First-principles data

formula	space group	functional	result
TaMoN2	P2, No. 3	r2SCAN+SOC	unit cell volume 41.71 Å³; number of atoms in the cell 4
Cu	Im-3m	DFT (PBE)	unit cell volume (2 atoms) 24.25 Å³